Calculated properties

Task: estimate the vdW-DF-cx result for InGaBiF [P63mc] (remark: doubtful: it relaxed to a cell whose proportions differ from the given one's by over 8%).
Answer: unit-cell volume 218.1 Å³ and number of formula units Z 2

Task: estimate the PET-OMAD-S (machine-learned potential) result for TaN [P63/mmc].
Answer: unit-cell volume (4 atoms) 41.73 Å³

Q: What does r²SCAN+U give for NiReF6 [R-3]?
A: The unit-cell volume (hexagonal axes, Z = 3) is 300.7 Å³ and the volume per atom is 12.53 Å³.

Q: What does DFT (PBEsol) give for PaSO [F-43m]?
A: The unit-cell volume is 211.9 Å³ and the number of atoms in the cell is 12.